compound, space group, case, method, remark, result
cubic perovskite KCaCl3, -, negative charge carriers (e⁻), r²SCAN with spin–orbit coupling, -, highest power factor over relaxation time (300 K) 2.8 ×10¹⁰ W/(m K² s); highest power factor over relaxation time (600 K) 7.8 ×10¹⁰ W/(m K² s); highest power factor over relaxation time (900 K) 14 ×10¹⁰ W/(m K² s)
PrRh3C, No. 221, negative charge carriers (e⁻), hybrid DFT (HSE06), -, highest power factor over relaxation time (300 K) 0.49 ×10¹⁰ W/(m K² s); highest power factor over relaxation time (600 K) 1.9 ×10¹⁰ W/(m K² s); highest power factor over relaxation time (900 K) 3.5 ×10¹⁰ W/(m K² s)
Sr2ScGaS5, Cmc21, electrons, HSE06 with spin–orbit coupling, -, highest power factor over relaxation time (300 K) 6.0 ×10¹⁰ W/(m K² s); highest power factor over relaxation time (600 K) 18 ×10¹⁰ W/(m K² s); highest power factor over relaxation time (900 K) 28 ×10¹⁰ W/(m K² s)
Zn2Mo3O8, P63mc, holes, HSE06 with spin–orbit coupling, "The holes are so heavy that they may hop rather than move in bands, which the calculation assumes", highest power factor over relaxation time (300 K) 7.5 ×10¹⁰ W/(m K² s); highest power factor over relaxation time (600 K) 7.7 ×10¹⁰ W/(m K² s); highest power factor over relaxation time (900 K) 7.0 ×10¹⁰ W/(m K² s)
HgZnO2, R-3m, electrons, r²SCAN with spin–orbit coupling, "The undoped crystal's own electrons and holes change the coefficient by 10 μV/K or more up to 10¹⁸ per cm³ at 900 K, and the second set's often at heavier doping and lower temperature too. Those values hang on the gap, and on giving electrons and holes the same relaxation time. r2SCAN usually makes a gap too narrow. HSE06 gives these bands a gap of 2.28 eV", "highest power factor over relaxation time (with a coefficient of at least 100 microvolt per K, 300 K) 2.8 ×10¹⁰ W/(m K² s); highest power factor over relaxation time (with a coefficient of at least 100 microvolt per K, 600 K) 8.2 ×10¹⁰ W/(m K² s)"
GaSiTe3, No. 162, valence-band holes, HSE06 with spin–orbit coupling, -, highest power factor over relaxation time (300 K) 15 ×10¹⁰ W/(m K² s); highest power factor over relaxation time (600 K) 33 ×10¹⁰ W/(m K² s); highest power factor over relaxation time (900 K) 49 ×10¹⁰ W/(m K² s)
ZrSeS, No. 156, negative charge carriers (e⁻), r²SCAN with spin–orbit coupling, "The undoped crystal's own electrons and holes change the coefficient by 10 μV/K or more up to 10¹⁹ per cm³ at 900 K, and the second set's often at heavier doping and lower temperature too. Those values hang on the gap, and on giving electrons and holes the same relaxation time. r2SCAN usually makes a gap too narrow. HSE06 gives these bands a gap of 1.19 eV", "highest power factor over relaxation time (with a coefficient of at least 100 microvolt per K, 300 K) 22 ×10¹⁰ W/(m K² s)"
CaGeO3, No. 15, negative charge carriers (e⁻), r²SCAN with spin–orbit coupling, -, highest power factor over relaxation time (300 K) 2.7 ×10¹⁰ W/(m K² s); highest power factor over relaxation time (600 K) 7.5 ×10¹⁰ W/(m K² s); highest power factor over relaxation time (900 K) 13 ×10¹⁰ W/(m K² s)
ordered Sb2Se0.75S2.25, No. 2, negative charge carriers (e⁻), r²SCAN with spin–orbit coupling, -, highest power factor over relaxation time (300 K) 11 ×10¹⁰ W/(m K² s); highest power factor over relaxation time (600 K) 21 ×10¹⁰ W/(m K² s); highest power factor over relaxation time (900 K) 27 ×10¹⁰ W/(m K² s)